According to r2SCAN meta-GGA, 2H-AlN ((112̄0)-plane biaxial strain: -2.4%) has an energy relative to the unstrained cell of 16.29 meV/atom and a mean in-plane stress, positive in tension of -10.16 GPa.

According to CHGNet 0.3.0 (machine-learned potential), A15 V₃Pt ((001)-plane biaxial strain: +2.4%) has an energy relative to the unstrained cell of 9.986 meV/atom and a mean in-plane stress, positive in tension of 4.182 GPa.

According to rigid-ion Morse (force field), Ruddlesden-Popper Ba₂SnO₄ (under uniaxial strain of +4.5% in the [100] direction) has an energy relative to the unstrained cell of 14.26 meV/atom and a uniaxial stress, positive in tension of 5.897 GPa.

According to PET-MAD-S 1.6 (machine-learned potential), TiNbV₂N₄ (space group P4/mmm, #123) ((110)-plane biaxial strain: -2%) has an energy relative to the unstrained cell of 16.51 meV/atom and a mean in-plane stress, positive in tension of -14.73 GPa.

According to GGA-PBEsol, CdSnAs₂ (space group P4̄m2, #115) ((001) biaxial strain, ε_∥ = +2.4%, ε_⊥ = 0) has an energy relative to the unstrained cell of 10.74 meV/atom and a mean in-plane stress, positive in tension of 2.534 GPa.

According to HSE06 hybrid DFT, MnCoGe (space group P6₃/mmc, #194) (under uniaxial strain of -0.75% in the [112̄0] direction) (remark: doubtful) has an energy relative to the unstrained cell of 0.412 meV/atom and a uniaxial stress, positive in tension of -1.418 GPa.

At the GGA-PBEsol level, Zn₂HgTe₃ (space group P1, #1) (under uniaxial strain of +2.4% in the [001] direction, other dimensions fixed) shows an energy relative to the unstrained cell of 3.866 meV/atom and a uniaxial stress, positive in tension of 1.884 GPa.

According to r2SCAN meta-GGA, WSe3 (space group Pm-3m) (+2.4% biaxial strain in the (001) plane) (remark: doubtful) has an energy relative to the unstrained cell of 16.60 meV/atom.

According to MACE-MPA-0+D3(BJ) (machine-learned potential), Zn₅S₂SeTe₂ (space group R3m, #160) (under uniaxial strain of +0.5% in the [11̄00] direction) has an energy relative to the unstrained cell of 0.108 meV/atom and a uniaxial stress, positive in tension of 0.290 GPa.

According to PET-MAD-S 1.6 (machine-learned potential), omega-phase Ti (under uniaxial strain of +2.4% in the [11̄00] direction) has an energy relative to the unstrained cell of 4.300 meV/atom and a uniaxial stress, positive in tension of 3.325 GPa.

According to PET-MAD-S 1.6 (machine-learned potential), PbSe2 (space group I4/mcm) (+0.75% biaxial strain in the (001) plane) has an energy relative to the unstrained cell of 0.793 meV/atom and a mean in-plane stress, positive in tension of 0.620 GPa.

According to OFR2, Hg₅ZnSe₅Te (space group P3, #143) ((0001)-plane biaxial strain: +1%) has an energy relative to the unstrained cell of 1.298 meV/atom and a mean in-plane stress, positive in tension of 0.798 GPa.

According to rev-vdW-DF2, HgGaBr₄ (space group P1̄, #2) ((001)-plane biaxial strain: +3%) has an energy relative to the unstrained cell of 2.871 meV/atom and a mean in-plane stress, positive in tension of 0.522 GPa.

According to PET-OMAD-S (machine-learned potential), pyrochlore Ca₂Ta₂O₇ (under uniaxial strain of +1% in the [110] direction, other dimensions fixed) has an energy relative to the unstrained cell of 1.112 meV/atom and a uniaxial stress, positive in tension of 2.777 GPa.

According to mBEEF, InGaAl2N4 (space group I-42m) (+1.2% biaxial strain in the (001) plane) has an energy relative to the unstrained cell of 2.954 meV/atom and a mean in-plane stress, positive in tension of 3.606 GPa.

At the r2SCAN meta-GGA level, MgCd2S3 (space group Immm) (+1.5% shear strain between [010] and [001]) shows an energy relative to the unstrained cell of 0.573 meV/atom and a shear stress of 0.627 GPa.

According to SevenNet-l3i5 (machine-learned potential), Magnéli phase V₈O₁₅ (under uniaxial strain of +2.25% in the [010] direction) has an energy relative to the unstrained cell of 2.953 meV/atom and a uniaxial stress, positive in tension of 3.943 GPa.

At the PET-MAD-S 1.6 (machine-learned potential) level, Ti₆Ga₂C (space group P4/mmm, #123) (under uniaxial strain of +1% in the [001] direction) shows an energy relative to the unstrained cell of 0.380 meV/atom and a uniaxial stress, positive in tension of 0.832 GPa.

According to AM05, MgZnSSe (space group R3m) (+1% biaxial strain in the (10-10) plane) has an energy relative to the unstrained cell of 1.276 meV/atom and a mean in-plane stress, positive in tension of 0.888 GPa.

At the r2SCAN meta-GGA level, InN (space group F-43m) (+1.2% uniaxial strain along [111]) shows an energy relative to the unstrained cell of 1.398 meV/atom and a uniaxial stress, positive in tension of 2.547 GPa.

At the r2SCAN meta-GGA level, NiPtCu8 (space group P4/m) (+1.6% biaxial strain in the (001) plane, other dimensions held) shows an energy relative to the unstrained cell of 6.724 meV/atom and a mean in-plane stress, positive in tension of 5.481 GPa.

According to GGA-PBEsol, Sr₃PbSe₄ (space group P4/mmm, #123) ((001)-plane biaxial strain: -1%) has an energy relative to the unstrained cell of 2.381 meV/atom and a mean in-plane stress, positive in tension of -1.332 GPa.

According to r2SCAN+D4, AuPS2 (space group Cm) (+1.6% uniaxial strain along [001]) has an energy relative to the unstrained cell of 0.833 meV/atom and a uniaxial stress, positive in tension of 0.827 GPa.

At the r2SCAN meta-GGA level, Al₂O₃ (space group R3m, #160) ((101̄0)-plane biaxial strain: -1.2%) shows an energy relative to the unstrained cell of 3.413 meV/atom and a mean in-plane stress, positive in tension of -4.763 GPa.

According to PET-MAD-S 1.6+D3(BJ) (machine-learned potential), alpha-As₂Te₃ (space group C2/m, #12) ((001)-plane biaxial strain: -2%) has an energy relative to the unstrained cell of 3.613 meV/atom and a mean in-plane stress, positive in tension of -1.041 GPa.

At the GGA-PBEsol level, MoSiGe (space group P3₂12, #153) ((0001) biaxial strain, ε_∥ = +1.5%, ε_⊥ = 0) shows an energy relative to the unstrained cell of 8.465 meV/atom and a mean in-plane stress, positive in tension of 6.194 GPa.

According to r2SCAN meta-GGA, InAl3P2Sb2 (space group Cm) (+2% biaxial strain in the (001) plane, other dimensions held) has an energy relative to the unstrained cell of 9.594 meV/atom and a mean in-plane stress, positive in tension of 2.849 GPa.

According to GGA-PBEsol, Sn₃Ge₁₂Pb (space group P3m1, #156) (under uniaxial strain of +0.5% in the [112̄0] direction) has an energy relative to the unstrained cell of 0.118 meV/atom and a uniaxial stress, positive in tension of 0.370 GPa.

According to r2SCAN meta-GGA, Ag₂Al₂S₃Te (space group C2, #5) (under uniaxial strain of -0.8% in the [001] direction) has an energy relative to the unstrained cell of 0.185 meV/atom and a uniaxial stress, positive in tension of -0.311 GPa.

According to PET-OMat-S (machine-learned potential), Hg₅S₂Te₃ (space group I4̄m2, #119) (sheared by +2.25% between the [001] and [110] axes) has an energy relative to the unstrained cell of 0.858 meV/atom and a shear stress of 0.354 GPa.

At the r2SCAN meta-GGA level, Ca3SiO (space group Imma) (+1% uniaxial strain along [100]) shows an energy relative to the unstrained cell of 0.738 meV/atom and a uniaxial stress, positive in tension of 1.246 GPa.

At the rev-vdW-DF2 level, Bi2Sb4SeTe8 (space group P3m1) (+2.25% shear strain between [1-100] and [11-20]) shows an energy relative to the unstrained cell of 1.394 meV/atom and a shear stress of 0.604 GPa.